Within r2SCAN with spin–orbit coupling, InRb3Br4 (#139) is found to have a valence spin splitting of 0.00 meV, a valence spin splitting coefficient α of 0.00 eV Å, a conduction spin splitting of 0.00 meV and a conduction spin splitting coefficient α of 0.00 eV Å. Within DFT-r2SCAN, Al11Cr4 (#2) is found to have a states at the Fermi level per eV per atom of its element (Cr 3d) of 0.73 and a states at the Fermi level per eV per atom of its element (Al 3p) of 0.13. Holes in Zn2SiO5 (#44) was studied in HSE06 with spin–orbit coupling (remark: The holes are so heavy that they may hop rather than move in bands, which the calculation assumes), where its Seebeck coefficient at 600 K (doping 1e+18 per cm³) equals 792 μV/K, its Seebeck coefficient at 600 K (doping 1e+19 per cm³) equals 594 μV/K, its Seebeck coefficient at 600 K (doping 1e+20 per cm³) equals 395 μV/K and its Seebeck coefficient at 600 K (doping 1e+21 per cm³) equals 190 μV/K. An O self-interstitial (O_i) in AgNa3O2 (#72) was studied in r2SCAN with HSE06 band edges (remark: further charges may be stable), where its transition level above valence band (0/-1) equals 0.93 eV and its transition level below conduction band (0/-1) equals 1.34 eV. V4Mn2Ba3O14F2 (#12) was studied in r2SCAN+U, where its hole mass (along b) equals 24 m_e. Bi4Mg5Ca (#164) was studied in HSE06 with spin–orbit coupling, where its undoped conductivity over relaxation time (300 K) equals 2.8 ×10¹⁸ per Ω m s, its undoped conductivity over relaxation time (600 K) equals 5.9 ×10¹⁸ per Ω m s and its undoped conductivity over relaxation time (900 K) equals 9.7 ×10¹⁸ per Ω m s. Within DFT-PBE, CePt (Cmcm) is found to have a formation energy of -1.07 eV/atom. In experiments on it, the formation enthalpy is -207.6 kJ/mol (298 K, high temperature calorimetry). Within DFT-r2SCAN, NiSc3Ge2 (#62) is found to have a field gradient Vzz (Ni) of 6.23 ×10²¹ V/m², a field gradient's asymmetry (Ni) of 0.37, a quadrupole coupling size (Ni) of 24.4 MHz and a highest NQR line (Ni) of 12.5 MHz. Within r2SCAN+rVV10, PbRa3Se4 (#65) is found to have an electron density of states mass of 0.74 m_e, an effective density of conduction states at 300 K of 1.6e+19 per cm³, a distance to the next conduction band of 0.69 eV, a hole mass of 1.3 m_e, a hole density of states mass of 3.8 m_e and an effective density of valence states at 300 K of 1.8e+20 per cm³. Within DFT-r2SCAN, PdAg4Au5 (P4/mmm) is found to have a states at the Fermi level per eV per atom of its element (Pd 4d) of 0.45, a states at the Fermi level per eV per atom of its element (Ag 4d) of 0.041 and a states at the Fermi level per eV per atom of its element (Au 5d) of 0.096. Within r2SCAN shifted to the HSE06 gap, Rb2ZnH4 (Pnma) is found to have a refractive index at long wavelengths of 1.70, an electronic permittivity of 2.89, a refractive index at 589 nm of 1.74, a birefringence at long wavelengths of 0.002, a birefringence at 589 nm of 0.003 and a Abbe number of 25. A Sb–vacancy defect pair (Sb_Si–V_Ge) in zinc-blende Si0.5Ge0.5 (an ordered alloy) was studied in DFT-HSE06 (remark: Sb_Si–v_Ge(-2) can rearrange into a lower defect; Sb_Si–v_Ge can rearrange into a lower defect), where its net spin moment (charge -2) equals 1 μB. VIn2ZnO6 (#1) was studied in r2SCAN+U, where its theoretical least direct gap equals 1.34 eV. ordered Al0.25In0.75N (#221) was studied in DFT-r2SCAN, where its formation energy equals -0.10 eV/atom. Within DFT-r2SCAN, L12 Cu3Ag (Pm-3m) is found to have an electrons per atom (filled shells, Cu 3d) of 9.8, a band centre from the Fermi level (filled shells, Cu 3d) of -2.77 eV, an electrons per atom (filled shells, Ag 4d) of 9.8 and a band centre from the Fermi level (filled shells, Ag 4d) of -5.49 eV. Ba2GaWO6 (R-3m) was studied in r2SCAN+U shifted to the HSE06 gap, where its theoretical onset above band gap equals 0.07 eV, its onset of direct absorption at 10 per μm equals 4.13 eV, its direct absorption at 589 nm equals 2.1 per μm and its efficiency of an ideal solar cell 0.5 μm thick by direct absorption equals 20.7 %. Within r2SCAN+rVV10, ordered Cs0.5Li0.5MnP (#129) is found to have a density of 4.07 g/cm³, an energy above competing phases of 5 meV/atom and a cohesive energy of 3.45 eV/atom. Within DFT-PBEsol, Fr6H2BrCl3 (#8) (+3% biaxial strain in the (100) plane) is found to have a lowest optical phonon at the zone centre (negative if imaginary) of 21.70 cm⁻¹, a mean electronic relative permittivity of 2.857 and a long-wavelength refractive index (mean over directions) of 1.690. Co3Fe3Cu2 (Cmmm) was studied in HSE12s (remark: doubtful: the cell isn't fully relaxed), where its theoretical band gap equals 0.00 eV. Ga2AuLiS4 (#82) was studied in r2SCAN shifted to the HSE06 gap, where its refractive index at 589 nm (across c) equals 2.62 and its refractive index at 589 nm (along c) equals 2.56. Holes in zinc oxide (#156) was studied in r2SCAN with spin–orbit coupling (remark: The undoped crystal's own electrons and holes change the coefficient by 10 μV/K or more up to 10¹⁸ per cm³ at 900 K, and the second set's often at heavier doping and lower temperature too. Those values hang on the gap, and on giving electrons and holes the same relaxation time. r2SCAN usually makes a gap too narrow. HSE06 gives these bands a gap of 2.44 eV), where its highest power factor over relaxation time (300 K) equals 13 ×10¹⁰ W/(m K² s), its highest power factor over relaxation time (600 K) equals 34 ×10¹⁰ W/(m K² s) and its highest power factor over relaxation time (900 K) equals 54 ×10¹⁰ W/(m K² s). Within DFT-HSE06, Sr2H3Br (#164) is found to have a theoretical least direct gap of 3.06 eV and a theoretical band gap with spin-orbit coupling of 3.03 eV. HfBaSb2 (#166) was studied in r2SCAN+rVV10, where its volume equals 31.8 Å³/atom. Within DFT-r2SCAN, Au6PdMg2 (#12) is found to have a resistivity times mean free path along worst axis of 13.7 ×10⁻¹⁶ Ω m². Electrons in CuKO (#139) was studied in r2SCAN with spin–orbit coupling, where its Seebeck coefficient at 300 K (doping 1e+18 per cm³) equals -522 μV/K, its Seebeck coefficient at 300 K (doping 1e+19 per cm³) equals -329 μV/K, its Seebeck coefficient at 300 K (doping 1e+20 per cm³) equals -161 μV/K and its Seebeck coefficient at 300 K (doping 1e+21 per cm³) equals -40 μV/K. Within DFT-r2SCAN, ordered BaZr0.5Ti0.5N2 (#99) (at 600 K) is found to have a cubic forces at classical thermal displacements percent of harmonic of 19, a four phonon percent of heat carrying phonons scattering of 13 and a tunnelling percent of conductivity of 10. Within DFT-r2SCAN, wurtzite cadmium oxide (at 300 K) is found to have a lattice thermal conductivity (a) of 12 W/(m K), a lattice thermal conductivity (b) of 12 W/(m K) and a lattice thermal conductivity (c) of 19 W/(m K). Within DFT-HSE06, ErYO2CN2 (#156) (remark: 4f levels left out) is found to have a theoretical least direct gap of 5.22 eV. In3PtSr (#107) was studied in DFT-r2SCAN, where its states at the Fermi level per eV per atom of its element (Sr 4d) equals 0.40, its states at the Fermi level per eV per atom of its element (Pt 5d) equals 0.26, its states at the Fermi level per eV per atom of its element (In 5s) equals 0.055 and its states at the Fermi level per eV per atom of its element (In 5p) equals 0.38. PaTlOBr4 (#12) was studied in r2SCAN+rVV10 shifted to the HSE06 gap, where its refractive index at 589 nm (along b) equals 2.04, its refractive index at 589 nm (perpendicular to the bc plane) equals 2.11 and its refractive index at 589 nm (along c) equals 2.20. Within DFT-r2SCAN, GeSiC (#164) is found to have a formation energy of 0.51 eV/atom. V4SrO9(001) surface (#85) (terminated by Sr over 4 O and 4 V, from the bulk band edges) was studied in r2SCAN+U, where its surface ionization energy equals 3.65 eV.